formula; method; remark; result
In0.625Ga0.375P0.875Sb0.125/ZnSe0.75Te0.25 on ZnSe0.75Te0.25(110); HSE06+SOC; -; "hole barrier from In0.625Ga0.375P0.875Sb0.125 into ZnSe0.75Te0.25 0.537 eV; theoretical bandgap of In0.625Ga0.375P0.875Sb0.125 1.136 eV; theoretical bandgap of ZnSe0.75Te0.25 1.944 eV"
β-Ga1.75Al0.25O3/β-Ga1.75In0.25O3 interface, pseudomorphic on β-Ga2O3(010); a dielectric-dependent hybrid+SOC; this method failed a lab check: barrier for holes; hole barrier from β-Ga1.75Al0.25O3 into β-Ga1.75In0.25O3 0.065 eV
PbTi0.5Zr0.5O3/KTaO3 interface, pseudomorphic on KTaO3(001); a dielectric-dependent hybrid+SOC; -; "hole barrier from PbTi0.5Zr0.5O3 into KTaO3 1.056 eV; theoretical bandgap of PbTi0.5Zr0.5O3 3.133 eV; theoretical bandgap of KTaO3 3.775 eV"
Ge0.9375Si0.0625/Si0.53125Ge0.375Sn0.09375 interface, pseudomorphic on Ge(001); HSE06+SOC; -; "hole barrier from Ge0.9375Si0.0625 into Si0.53125Ge0.375Sn0.09375 0.233 eV; theoretical bandgap of Ge0.9375Si0.0625 0.760 eV; theoretical bandgap of Si0.53125Ge0.375Sn0.09375 0.744 eV"
LaLuO3/BaZrO3 interface, pseudomorphic on LaLuO3(001); a dielectric-dependent hybrid+SOC; -; "hole barrier from LaLuO3 into BaZrO3 0.581 eV; theoretical bandgap of LaLuO3 6.562 eV; theoretical bandgap of BaZrO3 5.211 eV"
Mg0.0625Zn0.9375S/GaSb0.0625P0.9375 interface, pseudomorphic on Mg0.0625Zn0.9375S(110); HSE06+SOC; -; "hole barrier from Mg0.0625Zn0.9375S into GaSb0.0625P0.9375 -1.507 eV; theoretical bandgap of Mg0.0625Zn0.9375S 3.427 eV; theoretical bandgap of GaSb0.0625P0.9375 1.696 eV"
In0.0625Al0.9375As/Zn0.5Mg0.5S0.875Se0.125 on GaAs(110); HSE06+SOC; -; "hole barrier from In0.0625Al0.9375As into Zn0.5Mg0.5S0.875Se0.125 1.54 eV; theoretical bandgap of In0.0625Al0.9375As 1.90 eV; theoretical bandgap of Zn0.5Mg0.5S0.875Se0.125 3.45 eV"
NaSbO3/Sr0.5Pb0.5Hf0.5Ti0.5O3 interface, pseudomorphic on SrTiO3(001); a dielectric-dependent hybrid+SOC; -; "hole barrier from NaSbO3 into Sr0.5Pb0.5Hf0.5Ti0.5O3 -1.89 eV; theoretical bandgap of NaSbO3 3.31 eV; theoretical bandgap of Sr0.5Pb0.5Hf0.5Ti0.5O3 3.35 eV"
SrTiO3/La0.5Y0.5Al0.25Sc0.75O3 interface, pseudomorphic on La0.5Y0.5Al0.25Sc0.75O3(001); a dielectric-dependent hybrid+SOC; -; "hole barrier from SrTiO3 into La0.5Y0.5Al0.25Sc0.75O3 0.265 eV; theoretical bandgap of SrTiO3 3.431 eV; theoretical bandgap of La0.5Y0.5Al0.25Sc0.75O3 6.431 eV"
SrSnO3/BiSc0.75Al0.25O3 interface, pseudomorphic on PrScO3(001); a dielectric-dependent hybrid+SOC; -; "hole barrier from SrSnO3 into BiSc0.75Al0.25O3 -1.410 eV; theoretical bandgap of SrSnO3 4.331 eV; theoretical bandgap of BiSc0.75Al0.25O3 3.201 eV"
SrSnO3/PbSnO3 interface, pseudomorphic on SrHfO3(001); a dielectric-dependent hybrid+SOC; -; "hole barrier from SrSnO3 into PbSnO3 -1.16 eV; theoretical bandgap of SrSnO3 4.11 eV; theoretical bandgap of PbSnO3 3.03 eV"
Sr0.5Ba0.5TiO3/Pb0.5Ba0.5TiO3 interface, pseudomorphic on Pb0.5Ba0.5TiO3(001); a dielectric-dependent hybrid+SOC; -; "hole barrier from Sr0.5Ba0.5TiO3 into Pb0.5Ba0.5TiO3 -0.660 eV; theoretical bandgap of Sr0.5Ba0.5TiO3 3.268 eV; theoretical bandgap of Pb0.5Ba0.5TiO3 2.553 eV"
AlN/Al0.0625Ga0.9375N on AlN(0001); HSE06+SOC; this method failed a lab check: barrier for holes; hole barrier from AlN into Al0.0625Ga0.9375N -0.837 eV
BiYO3/BaSnO3 interface, pseudomorphic on BaSnO3(001); a dielectric-dependent hybrid+SOC; -; "hole barrier from BiYO3 into BaSnO3 1.384 eV; theoretical bandgap of BiYO3 3.602 eV; theoretical bandgap of BaSnO3 3.031 eV"
Pb0.5Ba0.5SnO3/YInO3 interface, pseudomorphic on KTa0.75Nb0.25O3(001); a dielectric-dependent hybrid+SOC; -; "hole barrier from Pb0.5Ba0.5SnO3 into YInO3 -0.0275 eV; theoretical bandgap of Pb0.5Ba0.5SnO3 3.16 eV; theoretical bandgap of YInO3 4.83 eV"
LaScO3/CaSnO3 interface, pseudomorphic on KTaO3(001); a dielectric-dependent hybrid+SOC; -; "hole barrier from LaScO3 into CaSnO3 0.825 eV; theoretical bandgap of LaScO3 6.20 eV; theoretical bandgap of CaSnO3 4.83 eV"
β-AlIn0.5Ga0.5O3/β-Al0.25In0.5Ga1.25O3 on β-Ga2O3(010); a dielectric-dependent hybrid+SOC; this method failed a lab check: barrier for holes; hole barrier from β-AlIn0.5Ga0.5O3 into β-Al0.25In0.5Ga1.25O3 -0.194 eV
PbTi0.5Zr0.5O3/Ba0.5Sr0.5Zr0.75Hf0.25O3 interface, pseudomorphic on Ba0.5Sr0.5Zr0.75Hf0.25O3(001); a dielectric-dependent hybrid+SOC; -; "hole barrier from PbTi0.5Zr0.5O3 into Ba0.5Sr0.5Zr0.75Hf0.25O3 1.288 eV; theoretical bandgap of PbTi0.5Zr0.5O3 3.070 eV; theoretical bandgap of Ba0.5Sr0.5Zr0.75Hf0.25O3 5.609 eV"
LaYO3/Pb0.5Ba0.5HfO3 interface, pseudomorphic on Pb0.5Ba0.5HfO3(001); a dielectric-dependent hybrid+SOC; -; "hole barrier from LaYO3 into Pb0.5Ba0.5HfO3 -0.231 eV; theoretical bandgap of LaYO3 6.871 eV; theoretical bandgap of Pb0.5Ba0.5HfO3 4.485 eV"
PbTi0.5Hf0.5O3/Sr0.5Ba0.5HfO3 interface, pseudomorphic on Sr0.5Ba0.5HfO3(001); a dielectric-dependent hybrid+SOC; -; "hole barrier from PbTi0.5Hf0.5O3 into Sr0.5Ba0.5HfO3 1.293 eV; theoretical bandgap of PbTi0.5Hf0.5O3 3.093 eV; theoretical bandgap of Sr0.5Ba0.5HfO3 6.000 eV"
AgTaO3/LaSc0.25Al0.75O3 interface, pseudomorphic on SrTiO3(001); a dielectric-dependent hybrid+SOC; -; "hole barrier from AgTaO3 into LaSc0.25Al0.75O3 0.585 eV; theoretical bandgap of AgTaO3 3.285 eV; theoretical bandgap of LaSc0.25Al0.75O3 6.115 eV"
β-Al1.5In0.25Ga0.25O3/β-AlIn0.5Ga0.5O3 on β-Ga2O3(001); a dielectric-dependent hybrid+SOC; this method failed a lab check: barrier for holes; hole barrier from β-Al1.5In0.25Ga0.25O3 into β-AlIn0.5Ga0.5O3 -0.355 eV
β-Ga1.5Al0.5O3/β-AlGa0.75In0.25O3 interface, pseudomorphic on β-Ga2O3(001); a dielectric-dependent hybrid+SOC; this method failed a lab check: barrier for holes; hole barrier from β-Ga1.5Al0.5O3 into β-AlGa0.75In0.25O3 0.150 eV
β-AlGa0.75In0.25O3/β-Ga1.75In0.25O3 interface, pseudomorphic on β-AlGa0.75In0.25O3(010); a dielectric-dependent hybrid+SOC; this method failed a lab check: barrier for holes; hole barrier from β-AlGa0.75In0.25O3 into β-Ga1.75In0.25O3 -0.0486 eV